When the (101̄) face of Fe₅B₂ (C2/c, No. 15) is calculated with r2SCAN, the γ_surf is 2.7 J/m2.

We ran PBEsol on the (100) surface of RhPt5 (Cmmm) (3.9 Å film) and found that its γ_surf is 2.3 J/m2.

When the (010) face of Zr₈N₂O (C2/m, No. 12) (7.6 Å thin film) is calculated with r²SCAN+rVV10, the γ_surf is 2.4 J/m2.

We ran r2SCAN on the (100) face of tribarium silicate (Ba₃SiO₅) (I4/mcm, No. 140) (Ba-terminated, with 2 O beneath) and found that its γ_surf is 0.8 J/m2.

We ran r2SCAN on the (10-14) surface of TiNbN2 (R-3m) and found that its γ_surf is 1.3 J/m2.

When the (100) surface of Sr2HfTe4 (Pbam) (8.2 Å film) is calculated with MACE-MPA-0 (machine-learned potential), the γ_surf is 0.5 J/m2.

We ran r2SCAN on the (001) face of niobium digermanide (NbGe₂) (Pnma, No. 62) and found that its γ_surf is 1.0 J/m2.

We ran r²SCAN+rVV10 on the (201) surface of Bi2Sb2TeSe5 (P21/m) and found that its γ_surf is 0.3 J/m2.